{"formula": "Ag7Co", "sg": "#225", "xc": "PBEsol+DMFT", "remark": "not the ground state", "largest lasting moment of a d shell in the paramagnet [μB]": 1.892, "largest instantaneous moment of a d shell [μB]": 1.964}
{"formula": "Ag2Mg9Y3", "sg": "#71", "xc": "r2SCAN", "interband ε2 (3 eV)": 8.8, "interband ε2 (5 eV)": 3.6}